Calculated properties

MgZn2S3 [Imm2], S vacancy, site 4d at 0 0.17 0.26 by r2SCAN with HSE06 band edges => number of unpaired electrons (q = +2) 0.00, number of unpaired electrons (q = 0) 0.00, number of unpaired electrons (q = -1) 1, number of unpaired electrons (q = -2) 0.00
C2H9BKN [P21/c], O on N's site by r2SCAN+rVV10 with HSE06 band edges => number of unpaired electrons (q = +1) 0.00, number of unpaired electrons (q = 0) 1, number of unpaired electrons (q = -1) 0.00
Cd2Se3Zn [Imm2], Cd vacancy (V_Cd) by r2SCAN+rVV10 with HSE06 band edges => number of unpaired electrons (q = +2) 0.00, number of unpaired electrons (q = -1) 1, number of unpaired electrons (q = -2) 0.00
ferroelectric orthorhombic HfO2, Y atom occupying a Hf lattice site (Y_Hf) by r2SCAN with HSE06 band edges => number of unpaired electrons (q = +1) 0.00, number of unpaired electrons (q = 0) 1, number of unpaired electrons (q = -1) 0.00
BiIO4 [Pca2_1], C atom occupying an O lattice site (C_O), 4a site at (0.15, 0.7, 0.23) by r2SCAN+rVV10 with HSE06 band edges (remark: further charges may be stable) => number of unpaired electrons (q = +4) 0.00, number of unpaired electrons (q = +2) 0.00, number of unpaired electrons (q = -1) 1, number of unpaired electrons (q = -2) 0.00
layered perovskite BaIn2La2O7, In vacancy (V_In) by r2SCAN with HSE06 band edges => number of unpaired electrons (q = +3) 0.00, number of unpaired electrons (q = +2) 1, number of unpaired electrons (q = +1) 0.00, number of unpaired electrons (q = 0) 1, number of unpaired electrons (q = -2) 1, number of unpaired electrons (q = -3) 0.00
O6ScY3 [R-3], Cl atom occupying an O lattice site (Cl_O), Wyck. 18f, x/a = 0.03, y/b = 0.21, z/c = 0.4 by r2SCAN with HSE06 band edges => number of unpaired electrons (q = +1) 0.00, number of unpaired electrons (q = 0) 1, number of unpaired electrons (q = -1) 0.00
BCu2GaS4 [I-4], Ga vacancy (V_Ga) by r2SCAN with HSE06 band edges (remark: further charges may be stable) => number of unpaired electrons (q = -1) 2, number of unpaired electrons (q = -2) 1, number of unpaired electrons (q = -3) 0.00